[r²SCAN] Ba2Pd3ZnSn4 (P-4m2), 119Sn Mössbauer spectrum: mean IS (vs. CaSnO3 or SnO2) = 1.96 mm/s
[PBEsol with spin–orbit coupling] tetragonal Hf1 N2 Ti1 (P4/mmm, No. 123): superconducting energy gap = 1.9 meV, spread in the pairing gap Δ = 62 %, London magnetic penetration depth = 34 nm, coherence length in the superconducting state = 46 nm, electronic heat capacity coefficient renormalised by electron-phonon coupling = 6.9 mJ/(K² mol of formula units), electronic density of states N(EF) for both spin directions = 0.40 per eV per atom